DFT results

| Compound | Space group | System | Method | Electron work function [eV] |
|---|---|---|---|---|
| AmSb | Fm-3m | (111) surface, ending in half a plane of Sb over Am | r2SCAN+rVV10 | 4.77 |